r²SCAN+rVV10 run on BaAl2Se4 (space group Cccm), at 600 K finished: κL along a in a single 100 nm grain = 1.8 W/mK, lattice thermal conductivity κL of an individual 100 nm crystallite along the b axis = 0.84 W/mK, κL along c in a single 100 nm grain = 0.65 W/mK
r2SCAN run on zircon-type ScPO4 (space group I41/amd), T = 300 K finished: κL along a in a single 100 nm grain = 9.9 W/mK, lattice thermal conductivity κL of an individual 100 nm crystallite along the b axis = 9.9 W/mK, κL along c in a single 100 nm grain = 16 W/mK
r2SCAN run on tetragonal YOCl, T = 300 K finished: κL along a in a single 100 nm grain = 5.9 W/mK, lattice thermal conductivity κL of an individual 100 nm crystallite along the b axis = 5.9 W/mK, κL along c in a single 100 nm grain = 1.4 W/mK
r²SCAN+rVV10 run on Ta2Sb2S7 (space group Imm2), T = 600 K finished: κL along a in a single 100 nm grain = 2.2 W/mK, lattice thermal conductivity κL of an individual 100 nm crystallite along the b axis = 0.78 W/mK, κL along c in a single 100 nm grain = 0.29 W/mK
r²SCAN+rVV10 run on tetragonal AgTmTe2, T = 300 K finished: κL along a in a single 100 nm grain = 0.98 W/mK, lattice thermal conductivity κL of an individual 100 nm crystallite along the b axis = 0.98 W/mK, κL along c in a single 100 nm grain = 0.72 W/mK
r2SCAN run on Ti6Ge5 (titanium germanide) (space group Ibam), T = 600 K (remark: metallic, and in good metals electrons carry most of the heat; by r2SCAN, their part is 4.2 W/(m K) at 300 K; the lattice part leaves out scattering by electrons, so may be too high) finished: κL along a in a single 100 nm grain = 2.7 W/mK, lattice thermal conductivity κL of an individual 100 nm crystallite along the b axis = 2.1 W/mK, κL along c in a single 100 nm grain = 2.7 W/mK
r2SCAN run on Rb2LiVO4 (rubidium lithium vanadium oxide) (space group Cmc21), T = 300 K finished: κL along c in a single 100 nm grain = 0.83 W/mK
r2SCAN run on SrCa3Ge2 (strontium calcium germanide) (space group Pmc21), T = 300 K finished: κL along a in a single 100 nm grain = 1.1 W/mK, lattice thermal conductivity κL of an individual 100 nm crystallite along the b axis = 1.0 W/mK, κL along c in a single 100 nm grain = 1.1 W/mK
r2SCAN run on Sr4Ta2O9 (strontium tantalum oxide) (space group P-3c1), T = 300 K finished: κL along a in a single 100 nm grain = 1.5 W/mK, lattice thermal conductivity κL of an individual 100 nm crystallite along the b axis = 1.5 W/mK, κL along c in a single 100 nm grain = 1.7 W/mK
r2SCAN run on NaSi2N3 (space group Cmc21), T = 600 K finished: κL along a in a single 100 nm grain = 9.3 W/mK, lattice thermal conductivity κL of an individual 100 nm crystallite along the b axis = 9.5 W/mK, κL along c in a single 100 nm grain = 11 W/mK
r2SCAN run on ErTaO4 (erbium tantalum oxide) (space group C2/c), T = 600 K finished: κL along a in a single 100 nm grain = 3.2 W/mK, lattice thermal conductivity κL of an individual 100 nm crystallite along the b axis = 2.1 W/mK, κL along c in a single 100 nm grain = 3.1 W/mK
r²SCAN+rVV10 run on BaTm2Se4 (barium thulium selenide) (space group Pnma), T = 600 K finished: κL along a in a single 100 nm grain = 0.80 W/mK, lattice thermal conductivity κL of an individual 100 nm crystallite along the b axis = 1.6 W/mK, κL along c in a single 100 nm grain = 0.88 W/mK
r2SCAN run on double perovskite MoCaSr2O6, T = 300 K finished: κL along a in a single 100 nm grain = 1.7 W/mK, lattice thermal conductivity κL of an individual 100 nm crystallite along the b axis = 1.7 W/mK, κL along c in a single 100 nm grain = 2.0 W/mK
r²SCAN+U run on K3Ca2UO6 (potassium calcium uranium oxide) (space group C2/m), T = 300 K finished: κL along a in a single 100 nm grain = 3.5 W/mK, lattice thermal conductivity κL of an individual 100 nm crystallite along the b axis = 3.2 W/mK, κL along c in a single 100 nm grain = 2.6 W/mK
r2SCAN run on MgLa2GeO6 (space group R-3), T = 300 K finished: κL along a in a single 100 nm grain = 2.3 W/mK, lattice thermal conductivity κL of an individual 100 nm crystallite along the b axis = 2.3 W/mK, κL along c in a single 100 nm grain = 3.1 W/mK
r²SCAN+U run on PtFeSbO6 (space group P-31c), T = 600 K finished: κL along a in a single 100 nm grain = 5.3 W/mK, lattice thermal conductivity κL of an individual 100 nm crystallite along the b axis = 5.3 W/mK, κL along c in a single 100 nm grain = 4.0 W/mK
r²SCAN+U run on beta-CoB4O7, T = 300 K finished: κL along a in a single 100 nm grain = 9.8 W/mK, lattice thermal conductivity κL of an individual 100 nm crystallite along the b axis = 9.9 W/mK, κL along c in a single 100 nm grain = 14 W/mK
r2SCAN run on ReAlGe (space group I4mm), at 300 K finished: κL along a in a single 100 nm grain = 13 W/mK, lattice thermal conductivity κL of an individual 100 nm crystallite along the b axis = 13 W/mK, κL along c in a single 100 nm grain = 11 W/mK
r²SCAN+rVV10 run on TcO3F (space group P21/c), T = 300 K finished: κL along a in a single 100 nm grain = 0.91 W/mK, κL along c in a single 100 nm grain = 1.7 W/mK
r2SCAN run on Ga3CuAs2Se2 (space group P-4m2), T = 600 K finished: κL along a in a single 100 nm grain = 3.3 W/mK, lattice thermal conductivity κL of an individual 100 nm crystallite along the b axis = 3.3 W/mK, κL along c in a single 100 nm grain = 1.7 W/mK
r²SCAN+rVV10 run on CuCd2GaTe4 (space group I-42m), at 300 K finished: κL along a in a single 100 nm grain = 2.5 W/mK, lattice thermal conductivity κL of an individual 100 nm crystallite along the b axis = 2.5 W/mK, κL along c in a single 100 nm grain = 1.9 W/mK
r2SCAN run on NiAg2GeS4 (space group P1), T = 300 K finished: κL along a in a single 100 nm grain = 0.55 W/mK, lattice thermal conductivity κL of an individual 100 nm crystallite along the b axis = 0.61 W/mK, κL along c in a single 100 nm grain = 0.57 W/mK
r²SCAN+rVV10 run on Cu2CrS4 (copper chromium sulfide) (space group P-42m), T = 600 K finished: κL along a in a single 100 nm grain = 4.1 W/mK, lattice thermal conductivity κL of an individual 100 nm crystallite along the b axis = 4.1 W/mK, κL along c in a single 100 nm grain = 0.67 W/mK
r2SCAN run on BaTiIrO6 (barium titanium iridium oxide) (space group P312), T = 600 K finished: κL along a in a single 100 nm grain = 1.9 W/mK, lattice thermal conductivity κL of an individual 100 nm crystallite along the b axis = 1.9 W/mK, κL along c in a single 100 nm grain = 1.0 W/mK